Computed values

crystal	symmetry	method	remark	result
monoclinic GeP	C2/m	HSE06 + SOC	-	Seebeck coefficient S of the undoped material in its most conductive direction at 600 K 604 uV/K; Seebeck coefficient S of the undoped material in its most conductive direction at 900 K 385 uV/K; zero-doping Seebeck coefficient at 600 K in the second most conductive principal direction -307 uV/K; zero-doping Seebeck coefficient at 900 K in the second most conductive principal direction -212 uV/K; thermopower S at 600 K (undoped, direction of third-highest electrical conductivity) -957 uV/K; thermopower S at 900 K (undoped, direction of third-highest electrical conductivity) -747 uV/K
SrZrSe3	No. 62	HSE06 + SOC	-	Seebeck coefficient S_a of the undoped material at 600 K 332 uV/K; Seebeck coefficient S_a of the undoped material at 900 K 234 uV/K; thermoelectric power of the undoped crystal parallel to the b axis at 600 K -158 uV/K; thermoelectric power of the undoped crystal parallel to the b axis at 900 K -141 uV/K
KMgBi	P4/nmm	HSE06 + SOC	-	Seebeck coefficient S_a of the undoped material at 600 K -166 uV/K; Seebeck coefficient S_a of the undoped material at 900 K -119 uV/K; c-axis Seebeck coefficient α_c (undoped, T = 900 K) -324 uV/K
BiMgO3	Pnma	HSE06 + SOC	-	c-axis Seebeck coefficient α_c (undoped, T = 300 K) 22 uV/K; c-axis Seebeck coefficient α_c (undoped, T = 600 K) -36 uV/K; c-axis Seebeck coefficient α_c (undoped, T = 900 K) -63 uV/K
HfNb3O6	No. 148	r²SCAN + SOC	The undoped crystal's own electrons and holes change the coefficient by 10 μV/K or more up to 10¹⁸ per cm³ at 900 K, and the second set's often at heavier doping and lower temperature too. Those values hang on the gap, and on giving electrons and holes the same relaxation time. r2SCAN usually makes a gap too narrow. HSE06 gives these bands a gap of 2.00 eV	S (undoped, 900 K) 279 uV/K
Ba2GeSe4	No. 11	r²SCAN + SOC	-	Seebeck coefficient S of the undoped material in its most conductive direction at 900 K 336 uV/K; zero-doping Seebeck coefficient at 900 K in the second most conductive principal direction -828 uV/K; thermopower S at 900 K (undoped, direction of third-highest electrical conductivity) 1 uV/K
MgIn2GeN4	No. 121	r²SCAN + SOC	The undoped crystal's own electrons and holes change the coefficient by 10 μV/K or more up to 10¹⁸ per cm³ at 900 K, and the second set's often at heavier doping and lower temperature too. Those values hang on the gap, and on giving electrons and holes the same relaxation time. r2SCAN usually makes a gap too narrow. HSE06 gives these bands a gap of 1.94 eV	S (undoped, 900 K) -536 uV/K
Ca4Cu3Zn2P5	No. 194	r²SCAN + SOC	The undoped crystal's own electrons and holes change the coefficient by 10 μV/K or more up to 10¹⁹ per cm³ at 300 K, up to 10¹⁹ at 600 K and up to 10²⁰ at 900 K, and the second set's often at heavier doping and lower temperature too. Those values hang on the gap, and on giving electrons and holes the same relaxation time. r2SCAN usually makes a gap too narrow. HSE06 gives these bands a gap of 0.59 eV	Seebeck coefficient S_a of the undoped material at 300 K 127 uV/K; Seebeck coefficient S_a of the undoped material at 600 K 86 uV/K; Seebeck coefficient S_a of the undoped material at 900 K 67 uV/K